Computed values

wurtzite boron monophosphide / PBE / unit cell volume: 47.01 Å³ / number of formula units Z: 2 / volume per atom: 11.75 Å³